According to PBEsol, Co$_4$Fe$_3$Ni$_5$ [Pmm2] (+1% biaxial strain in the (001) plane) has a d$_{max}$ from Fe to its first coordination shell of 2.489 angstrom and a relative change in the (001) interplanar spacing of -1.189 %.